BaAu2SnSb in I-4m2 was studied in r2SCAN+rVV10, where its E_above_hull equals 94 meV/atom, its E_coh per atom equals 3.82 eV/atom, its N(EF) equals 0.34 per eV per atom, its bare Sommerfeld coefficient equals 4.05 mJ/(mol K²), its density equals 9.73 g/cm^3 and its formation energy E_f calculated with spin–orbit coupling (SOC) equals -0.603 eV/atom. Within r²SCAN, Zn4PtNiLa2 in Amm2 is found to have an E_above_hull of 21 meV/atom, an E_coh per atom of 3.59 eV/atom, a N(EF) of 0.42 per eV per atom, a bare Sommerfeld coefficient of 8.00 mJ/(mol K²), a density of 8.50 g/cm^3 and a formation energy E_f calculated with spin–orbit coupling (SOC) of -0.574 eV/atom. Within r²SCAN, Al2ZnGeN4 in I-42m is found to have a phonon entropy at 50 K of 3.2 J/(mol K), a phonon entropy at 100 K of 18.4 J/(mol K), a phonon entropy at 200 K of 61.6 J/(mol K), a phonon entropy at 298 K of 105.6 J/(mol K), a phonon entropy at 600 K of 215.2 J/(mol K) and a phonon entropy at 1000 K of 308.8 J/(mol K). Within r²SCAN, In3PdSr in Pnma is found to have an E_above_hull of 27 meV/atom, an E_coh per atom of 3.21 eV/atom, a N(EF) of 0.37 per eV per atom, a bare Sommerfeld coefficient of 4.40 mJ/(mol K²) and a density of 7.15 g/cm^3. Sc4Zn3Si in R-3m was studied in r²SCAN, where its E_above_hull equals 59 meV/atom, its E_coh per atom equals 3.63 eV/atom, its N(EF) equals 0.65 per eV per atom, its bare Sommerfeld coefficient equals 12.24 mJ/(mol K²) and its density equals 4.63 g/cm^3. Within r2SCAN+rVV10, RhBa4TeI2 in P2/m is found to have an E_above_hull of 13 meV/atom, an E_coh per atom of 3.93 eV/atom, a N(EF) of 0.47 per eV per atom, a bare Sommerfeld coefficient of 8.96 mJ/(mol K²), a density of 5.22 g/cm^3 and a formation energy E_f calculated with spin–orbit coupling (SOC) of -1.404 eV/atom. Ni3La in R-3m was studied in r²SCAN, where its E_above_hull equals 23 meV/atom, its E_coh per atom equals 4.71 eV/atom, its N(EF) equals 0.87 per eV per atom, its bare Sommerfeld coefficient equals 8.16 mJ/(mol K²) and its density equals 7.64 g/cm^3. Al3Cr2Ti4C3 in C2/c was studied in r²SCAN, where its E_above_hull equals 109 meV/atom, its E_coh per atom equals 5.52 eV/atom, its N(EF) equals 0.39 per eV per atom, its bare Sommerfeld coefficient equals 11.0 mJ/(mol K²) and its density equals 4.46 g/cm^3. Within PBEsol+DMFT, a (110) thin film of GaFeV (approx. thickness 10 Å, Al instead of the outermost Ga) is found to have a γel of 11.781 mJ/(mol K²). AuPd4 in Immm was studied in PBEsol+DMFT, where its γel equals 21.825 mJ/(mol K²). GaPt6Mn in P4/mmm was studied in r²SCAN, where its E_above_hull equals 19 meV/atom, its E_coh per atom equals 5.50 eV/atom, its N(EF) equals 0.80 per eV per atom, its bare Sommerfeld coefficient equals 15.12 mJ/(mol K²), its density equals 17.98 g/cm^3 and its formation energy E_f calculated with spin–orbit coupling (SOC) equals -0.452 eV/atom. EuMgZn in P-62m was studied in r²SCAN, where its E_above_hull equals 2 meV/atom, its E_coh per atom equals 2.01 eV/atom, its N(EF) equals 0.90 per eV per atom, its bare Sommerfeld coefficient equals 6.39 mJ/(mol K²) and its density equals 5.29 g/cm^3.